Compound; Symmetry; System; Functional; Remark; Result; experiment
In2Ag3SbSe6; P-3m1, #164; -; DFT-r2SCAN; -; "convex hull distance ΔE_hull 49 meV/atom; E_coh 2.98 eV per atom; electronic DOS g(EF) 0.14 per eV per atom; unrenormalized Sommerfeld coefficient γ0 3.8 mJ/(mol K²); crystal density 6.94 g/cm3; formation energy with SOC -0.385 eV per atom"; -
Ni; Im-3m; -; PBEsol+DMFT; -; electronic heat capacity coefficient 13.45 mJ/(mol K²); Ni (phase not stated): Sommerfeld coefficient = 7.3 mJ/(mol K²) (1 to 19 K)
Pd2BaSb2; I4/mmm, #139; +2.4% uniaxial strain along [100]; PBEsol+DMFT; -; electronic heat capacity coefficient 4.830 mJ/(mol K²); -
Sc2RhAl; P4/mmm; -; DFT-r2SCAN; -; "convex hull distance ΔE_hull 65 meV/atom; E_coh 5.00 eV per atom; electronic DOS g(EF) 0.53 per eV per atom; unrenormalized Sommerfeld coefficient γ0 5.00 mJ/(mol K²); crystal density 5.11 g/cm3"; -
V2CrGa; P42/mmc; -; DFT-r2SCAN; -; "convex hull distance ΔE_hull 42 meV/atom; E_coh 4.09 eV per atom; electronic DOS g(EF) 0.43 per eV per atom; unrenormalized Sommerfeld coefficient γ0 4.00 mJ/(mol K²); crystal density 6.68 g/cm3"; -
AlGaCuTi; Pmmm, #47; on the lattice of HfCuGaAl; PBEsol+DMFT; -; electronic heat capacity coefficient 5.144 mJ/(mol K²); -
CuGd2Si3; Fmmm, #69; -; DFT-r2SCAN; -; "convex hull distance ΔE_hull 0.0 meV/atom; E_coh 5.09 eV per atom; electronic DOS g(EF) 0.25 per eV per atom; unrenormalized Sommerfeld coefficient γ0 3.60 mJ/(mol K²); crystal density 6.71 g/cm3"; -
Bi2AuPd4; C2/m, #12; -; DFT-r2SCAN; -; "convex hull distance ΔE_hull 23 meV/atom; E_coh 3.70 eV per atom; electronic DOS g(EF) 0.45 per eV per atom; unrenormalized Sommerfeld coefficient γ0 7.42 mJ/(mol K²); crystal density 13.08 g/cm3; formation energy with SOC -0.150 eV per atom"; -
(100) Co2CaB2N surface; I4/mmm, #139; 5.1 Å film; PBEsol+DMFT; -; electronic heat capacity coefficient 18.168 mJ/(mol K²); -
Co2CuPtNi3; P-1; -; PBEsol+DMFT; -; electronic heat capacity coefficient 123.48 mJ/(mol K²); -
Zn12Au5Ca2; R-3m, #166; -; DFT-r2SCAN; -; "convex hull distance ΔE_hull 85 meV/atom; E_coh 2.33 eV per atom; electronic DOS g(EF) 0.29 per eV per atom; unrenormalized Sommerfeld coefficient γ0 13.1 mJ/(mol K²); crystal density 9.47 g/cm3; formation energy with SOC -0.290 eV per atom"; -
Co2CuAl4; C2/m; -; PBEsol+DMFT; -; electronic heat capacity coefficient 19.229 mJ/(mol K²); -
Co3Pt7; C2/m; -; DFT-r2SCAN; -; "convex hull distance ΔE_hull 22 meV/atom; E_coh 5.52 eV per atom; electronic DOS g(EF) 0.84 per eV per atom; unrenormalized Sommerfeld coefficient γ0 19.8 mJ/(mol K²); crystal density 17.98 g/cm3; formation energy with SOC -0.108 eV per atom"; -
NbWTe4; Cmm2, #35; -; PBEsol+DMFT; -; electronic heat capacity coefficient 8.070 mJ/(mol K²); -
Hf3Se2; I4/mmm; -; r2SCAN+D4, harmonic; -; "high-to-low edge ratio of the lowest-lying vibrational band gap at the r2SCAN level (1 if no gap opens) 1; zero-point vibrational energy (ZPVE) from the r2SCAN meta-GGA 26.3 meV/atom; vibrational contribution to the entropy at 298 K using the r²SCAN functional 183.5 J/(mol K)"; -
SmTe2; P4/nmm, #129; -; r2SCAN+rVV10; 4f levels left out; "convex hull distance ΔE_hull 16 meV/atom; electronic DOS g(EF) 0.18 per eV per atom; unrenormalized Sommerfeld coefficient γ0 1.26 mJ/(mol K²); crystal density 7.53 g/cm3; formation energy with SOC -1.445 eV per atom"; -
Ti3ZnN; Cmcm; -; PBEsol+DMFT at 600 K with a fixed double counting; -; "magnetic-ion character at the poorer band edge in DMFT, set to 0 if gapless or if a wide band determines the gap 0.00 %; electronic heat capacity coefficient by DMFT 11.05 mJ/(mol K²)"; -
C49 HfGe2; -; -; DFT-r2SCAN; -; "heat capacity Cp at 300 K 72.9 J/(mol K); specific heat c at T = 300 K 0.225 J g⁻¹ K⁻¹; Cel 0.6 J/(mol K)"; -
melt-quenched amorphous CoFeB (atomic ratio Co:Fe:B = 45:20:35); -; -; DFT-r2SCAN; a learned potential made the glass; "vibrational entropy S_vib at 300 K 2.61 k_B per atom; zero point energy EZP 58.1 meV/atom"; -
glassy SiB0.808C0.115 (2.485 g/cm3); -; -; r2SCAN+rVV10; a learned potential made the glass; "vibrational entropy S_vib at 300 K 1.73 k_B per atom; zero point energy EZP 86.2 meV/atom"; -
IrNi2; Cmcm, #63; -; DFT-r2SCAN; -; "convex hull distance ΔE_hull 92 meV/atom; E_coh 5.40 eV per atom; electronic DOS g(EF) 1.27 per eV per atom; unrenormalized Sommerfeld coefficient γ0 9.00 mJ/(mol K²); crystal density 14.16 g/cm3; formation energy with SOC 0.071 eV per atom"; -
AuPdV2S4; P-31m, #162; -; PBEsol+DMFT; -; electronic heat capacity coefficient 15.400 mJ/(mol K²); -
glassy GeTeSe (atomic ratio Ge:Te:Se = 14:36:50); -; -; r2SCAN+rVV10; a learned potential made the glass; "vibrational entropy S_vib at 300 K 5.45 k_B per atom; zero point energy EZP 23.1 meV/atom"; -
GaNbMg14; Amm2, #38; -; DFT-r2SCAN; -; "convex hull distance ΔE_hull 100 meV/atom; E_coh 2.03 eV per atom; electronic DOS g(EF) 0.38 per eV per atom; unrenormalized Sommerfeld coefficient γ0 14.6 mJ/(mol K²); crystal density 2.45 g/cm3"; -
Pb2Lu; I4/mmm, #139; -; DFT-r2SCAN; -; "convex hull distance ΔE_hull 164 meV/atom; E_coh 3.51 eV per atom; electronic DOS g(EF) 0.86 per eV per atom; unrenormalized Sommerfeld coefficient γ0 6.12 mJ/(mol K²); crystal density 11.68 g/cm3; formation energy with SOC -0.202 eV per atom"; -
Y2Ni7Al12; P-6; -; DFT-r2SCAN; -; "convex hull distance ΔE_hull 45 meV/atom; E_coh 4.60 eV per atom; electronic DOS g(EF) 0.26 per eV per atom; unrenormalized Sommerfeld coefficient γ0 13.0 mJ/(mol K²); crystal density 4.90 g/cm3"; -
SnCd3Rb2P4; Cm, #8; -; r2SCAN+rVV10; -; "convex hull distance ΔE_hull 1 meV/atom; E_coh 2.69 eV per atom; electronic DOS g(EF) 0.04 per eV per atom; unrenormalized Sommerfeld coefficient γ0 0.9 mJ/(mol K²); crystal density 4.65 g/cm3; formation energy with SOC -0.359 eV per atom"; -
AlAsO4; I-4, #82; -; DFT-r2SCAN; -; "Cv(50 K) 18.0 J/(mol K); Cv(100 K) 41.4 J/(mol K); Cv(200 K) 76.8 J/(mol K); Cv(298 K) 99.6 J/(mol K); Cv(600 K) 130.8 J/(mol K); Cv(1000 K) 142.2 J/(mol K)"; -
Sn2Ni5Ba; Immm, #71; -; DFT-r2SCAN; -; "convex hull distance ΔE_hull 260 meV/atom; E_coh 4.00 eV per atom; electronic DOS g(EF) 0.93 per eV per atom; unrenormalized Sommerfeld coefficient γ0 17.52 mJ/(mol K²); crystal density 7.96 g/cm3; formation energy with SOC -0.020 eV per atom"; -
Bi2MgBa; I4/mmm, #139; -; r2SCAN+rVV10; -; "E_coh 3.10 eV per atom; electronic DOS g(EF) 0.18 per eV per atom; unrenormalized Sommerfeld coefficient γ0 1.76 mJ/(mol K²); crystal density 7.09 g/cm3; formation energy with SOC -0.806 eV per atom"; -
Bi2NiY5; Pnma, #62; -; r2SCAN+rVV10; -; "convex hull distance ΔE_hull 0.0 meV/atom; E_coh 4.67 eV per atom; electronic DOS g(EF) 0.57 per eV per atom; unrenormalized Sommerfeld coefficient γ0 10.72 mJ/(mol K²); crystal density 6.98 g/cm3; formation energy with SOC -0.690 eV per atom"; -
Pb3GeO8; Immm, #71; -; r2SCAN, harmonic, at constant volume; -; r²SCAN-calculated harmonic lattice heat capacity Cv at 298 K 236 J/(mol K); -